Ni4B3 in C2/c, interstitial Al by r²SCAN -> voltage on addition of one Al atom -0.59 V, relaxation volume of one Al interstitial 17.4 Å^3, change in the cell's net magnetic moment due to a single aluminum interstitial 0.00 μ_B